Calculated properties

formula, space group, theory, remark, result, measured
Ba₂Ir₃O₉, I23, DFT (r2SCAN), -, calculated density 7.83 g cm⁻³, -
MgHgSi2P4, I-4, DFT (r2SCAN), -, calculated density 4.02 g cm⁻³; E_compound − E_competing phases -6 meV/atom; E_coh per atom 3.47 eV atom⁻¹, -
Ca2BiVO6, Cmc21, DFT (r2SCAN), -, calculated density 4.93 g cm⁻³; E_compound − E_competing phases -41 meV/atom; E_coh per atom 5.50 eV atom⁻¹, -
InBAs₂, I4̄2d, r2SCAN+rVV10, -, calculated density 5.82 g cm⁻³; E_compound − E_competing phases 172 meV/atom; E_coh per atom 3.84 eV atom⁻¹, -
Ti₄CuAlN₂, P6̄m2, DFT (r2SCAN), -, calculated density 5.06 g cm⁻³, -
(H3O)8CuSn4Cl23·32H2O, P1, r2SCAN+rVV10, -, calculated density 2.03 g cm⁻³; E_compound − E_competing phases 14 meV/atom; E_coh per atom 3.43 eV atom⁻¹, -
Ni4Si7C, P-43m, DFT (r2SCAN), -, calculated density 4.93 g cm⁻³; E_compound − E_competing phases 374 meV/atom; E_coh per atom 4.92 eV atom⁻¹; Fermi-level density of states 0.27 per eV per atom, -
W₄Re₂CN, P6̄m2, DFT (r2SCAN), -, calculated density 18.30 g cm⁻³; E_coh per atom 7.48 eV atom⁻¹; Fermi-level density of states 0.519 per eV per atom, -
CuGe2Sb2, P3m1, r2SCAN+rVV10, -, calculated density 6.53 g cm⁻³; E_compound − E_competing phases 41 meV/atom; E_coh per atom 3.53 eV atom⁻¹; Fermi-level density of states 0.23 per eV per atom, -
CaLaO₂, P4/nmm, DFT (r2SCAN), -, calculated density 5.60 g cm⁻³; E_compound − E_competing phases 40 meV/atom; E_coh per atom 6.03 eV atom⁻¹; Fermi-level density of states 0.23 per eV per atom, -
a-Si₀.₇₉Ti₀.₁₆Mg₀.₀₅Ox, -, r2SCAN+rVV10, a learned potential made the glass, mass density (ρ) 2.34 g cm⁻³, -
Ca4O3, Pmmm, DFT (r2SCAN), -, calculated density 2.85 g cm⁻³; E_compound − E_competing phases 36 meV/atom; E_coh per atom 5.13 eV atom⁻¹; Fermi-level density of states 0.14 per eV per atom, -
a-Ti₀.₈₂Ba₀.₁₈Ox, -, r2SCAN+rVV10, a learned potential made the glass, mass density (ρ) 4.25 g cm⁻³, -
Ca₁₆Sn₁₅SiO₄₈, P1̄, r2SCANh, -, calculated density 5.54 g cm⁻³; E_compound − E_competing phases 26 meV/atom, -
Ag₆Au₇, R3̄m, DFT (r2SCAN), -, calculated density 13.92 g cm⁻³; E_compound − E_competing phases 86 meV/atom; E_coh per atom 3.16 eV atom⁻¹; Fermi-level density of states 0.25 per eV per atom, -
amorphous silicon strontium calcium aluminum oxynitride (Si₀.₅₇Sr₀.₂Ca₀.₁₅Al₀.₀₈O₀.₆₂₉N₀.₆₅₄), -, r2SCAN+rVV10, a learned potential made the glass, mass density (ρ) 3.262 g cm⁻³; tensile modulus 107.516 GPa; avg. CN of cations 4.835; avg. bond length 2.115 Å; ΔEf -2.161 eV atom⁻¹, -
SrPd₆Bi₄, P6̄m2, DFT (r2SCAN), -, calculated density 10.9 g cm⁻³, -
ordered W₀.₅Mo₀.₅N₂, P2₁, DFT (r2SCAN), -, calculated density 9.90 g cm⁻³; E_coh per atom 5.61 eV atom⁻¹; Fermi-level density of states 0.22 per eV per atom, -
BIBO (BiB₃O₆), -, DFT (r2SCAN), -, calculated density 4.93 g cm⁻³; E_compound − E_competing phases 12 meV/atom; E_coh per atom 6.09 eV atom⁻¹, density 4.9 g/cm³
CdBe₃Te₄, P4̄m2, DFT (r2SCAN), -, calculated density 5.29 g cm⁻³; E_compound − E_competing phases 42 meV/atom; E_coh per atom 3.14 eV atom⁻¹, -
ZrAlC₂, P4/mmm, DFT (r2SCAN), -, calculated density 5.043 g cm⁻³; mean nearest-neighbour (NN) spacing 2.226 Å; cell length a 3.243 Å; lattice constant c 4.452 Å; mean Zr-site bond distance (CN = 6) 2.271 Å, -
RbNaCoMnSe₃, P2₁2₁2₁, DFT (r2SCAN), -, calculated density 4.17 g cm⁻³; E_compound − E_competing phases 36 meV/atom; E_coh per atom 3.44 eV atom⁻¹, -
Bi₂₃MoAs₈Te₂₄, Cm, r2SCAN+rVV10, -, calculated density 7.66 g cm⁻³; E_compound − E_competing phases 105 meV/atom; E_coh per atom 2.78 eV atom⁻¹, -
YRu₃P₄, P2₁/m, r2SCAN+rVV10, -, calculated density 7.19 g cm⁻³; E_compound − E_competing phases 245 meV/atom; E_coh per atom 5.56 eV atom⁻¹; Fermi-level density of states 0.42 per eV per atom, -